Pb3SnSe2Te2 in P4/mmm | MS1 | unit cell volume (Z = 1): 249.5 Å³
AlSc in Fd-3m | PBEsol | unit cell volume: 303.4 Å³ | number of atoms in the cell: 16
SnInSe2 in R-3m | r2SCAN+rVV10 | unit cell volume (hexagonal axes, Z = 3): 308.8 Å³
In3NiMg in P2_1/m | r2SCAN | unit-cell volume (Z = 2): 208.2 Å³
Ba4O3F2 in C2/m | r2SCAN+D4 | cell volume V: 419.0 Å³ | number of atoms in the cell: 18
Nb2SrCa3O9 in P-3m1 | MACE-MPA-0 (machine-learned potential) | volume of the conventional unit cell: 236.4 Å³ | number of atoms in the cell: 15 | volume per atom: 15.76 Å³
ZnPt2Ag in I-4m2 | rev-vdW-DF2 | conventional cell volume: 123.6 Å³ | number of formula units Z: 2 | volume per atom: 15.45 Å³
Ti4ZnBi2 in I4/mcm | PBEsol | volume of the unit cell: 535.1 Å³ | number of atoms in the cell: 28 | volume per atom: 19.11 Å³